Computed values

Within PBE+D3(BJ), AlPO4 (space group P21, no. 4) is found to have a unit-cell volume (Z = 2) of 176.3 Å³.